Simulation summary

formula, symmetry, method, remark, result
C40 TiSi2, P6222, r²SCAN, -, unit cell volume 125.8 Å³; number of formula units Z 3
CaMgTe2, "R-3m, No. 166", MACE-MPA-0 (machine-learned potential), -, unit cell volume (hexagonal axes) 353.7 Å³; number of atoms in the cell 12
magnesium dioxide, "I4/mcm, No. 140", r²SCAN, -, unit-cell volume 103.2 Å³; number of atoms in the cell 12; volume per atom 8.600 Å³
Si2O(BO3)2, "Cc, No. 9", r²SCAN, -, cell volume (Z = 4) 507.3 Å³
Y2ZnAl3, P63/mmc, LDA, -, unit cell volume 225.8 Å³; number of formula units Z 2
PdAu8, "I4/mmm, No. 139", r²SCAN, -, conventional cell volume (18 atoms) 309.6 Å³
Ru4Co, P-3m1, PBE, -, volume of the unit cell 132.8 Å³; number of atoms in the cell 10
Y2ZrGeTe6, "Fdd2, No. 43", r2SCAN+rVV10, -, volume of the unit cell (80 atoms) 2628 Å³
SnSi4C5, "R3m, No. 160", PET-OMat-S (machine-learned potential), -, "conventional cell volume (hexagonal axes, 30 atoms) 348.2 Å³"
La2Mn3IrSi4, "P-4m2, No. 115", r²SCAN, -, unit-cell volume 181.9 Å³; number of atoms in the cell 10
Eu2MgZn, "P4/mmm, No. 123", r2SCAN+rVV10, -, volume of the conventional unit cell 113.0 Å³; number of formula units Z 1
Mg3PdPt4, "Pbam, No. 55", r²SCAN, -, volume of the conventional unit cell (16 atoms) 245.6 Å³
Sr2PNbTe6, P-3m1, PBEsol, -, cell volume (10 atoms) 295.9 Å³
Au3Zn, "Cmmm, No. 65", r²SCAN, -, unit cell volume (Z = 2) 134.5 Å³
cobaltous fluoride, "P4_2/mnm, No. 136", MACE-MPA-0 (machine-learned potential), not the ground state, unit-cell volume 74.67 Å³; number of formula units Z 2; volume per atom 12.44 Å³
Heusler Ru2MnGe, -, r²SCAN, -, unit cell volume 213.0 Å³; number of formula units Z 4